Calculated properties

With DFT-r2SCAN, we obtain for ScPt2In in P4/mmm a width of the hyperbolic frequency range of 0.35 eV and an average interband dielectric loss factor ε″ over the 800–2500 nm band of 18.
With DFT-r2SCAN, we obtain for CuAg9 in Pmmm a width of the hyperbolic frequency range of 0.00 eV and an average interband dielectric loss factor ε″ over the 800–2500 nm band of 0.97.
With DFT-r2SCAN, we obtain for BaPd4BiAs2 in P4/mmm a width of the hyperbolic frequency range of 0.24 eV and an average interband dielectric loss factor ε″ over the 800–2500 nm band of 26.
With DFT-r2SCAN, we obtain for LaIrGe in P63/mmc a width of the hyperbolic frequency range of 0.00 eV and an average interband dielectric loss factor ε″ over the 800–2500 nm band of 34.
Calculations on PdCuGa in C2/m with DFT-r2SCAN yield a width of the hyperbolic frequency range of 0.00 eV and an average interband dielectric loss factor ε″ over the 800–2500 nm band of 23.
With DFT-r2SCAN, we obtain for FeCo6 in I4/mmm a width of the hyperbolic frequency range of 0.00 eV and an average interband dielectric loss factor ε″ over the 800–2500 nm band of 17.
Calculations on RhAuAl2 in P4/mmm with DFT-r2SCAN yield a width of the hyperbolic frequency range of 0.00 eV and an average interband dielectric loss factor ε″ over the 800–2500 nm band of 29.
With DFT-r2SCAN, we obtain for Mg4Ag2In5 in P2/m a width of the hyperbolic frequency range of 0.00 eV and an average interband dielectric loss factor ε″ over the 800–2500 nm band of 79.
Calculations on BaAgAuGa2 in Imm2 with DFT-r2SCAN yield a width of the hyperbolic frequency range of 0.00 eV and an average interband dielectric loss factor ε″ over the 800–2500 nm band of 30.
With DFT-r2SCAN, we obtain for ErRhIn in P-62m a width of the hyperbolic frequency range of 0.00 eV and an average interband dielectric loss factor ε″ over the 800–2500 nm band of 47.
Calculations on TiNi6Zn5 in P2/m with DFT-r2SCAN yield a width of the hyperbolic frequency range of 0.00 eV and an average interband dielectric loss factor ε″ over the 800–2500 nm band of 41.
With DFT-r2SCAN, we obtain for Sc3Pd2Ga3 in P-62m a width of the hyperbolic frequency range of 0.00 eV and an average interband dielectric loss factor ε″ over the 800–2500 nm band of 42.
Calculations on Hf6PdSe2 in P-62m with DFT-r2SCAN yield a width of the hyperbolic frequency range of 0.00 eV and an average interband dielectric loss factor ε″ over the 800–2500 nm band of 41.
With DFT-r2SCAN, we obtain for PdIn4Ga in I41/amd a width of the hyperbolic frequency range of 0.00 eV and an average interband dielectric loss factor ε″ over the 800–2500 nm band of 43.
Calculations on SrPdPtIn2 in P4/nmm with DFT-r2SCAN yield a width of the hyperbolic frequency range of 0.00 eV and an average interband dielectric loss factor ε″ over the 800–2500 nm band of 40.
Calculations on Mg5PdAg6 in Immm with DFT-r2SCAN yield a width of the hyperbolic frequency range of 0.00 eV and an average interband dielectric loss factor ε″ over the 800–2500 nm band of 33.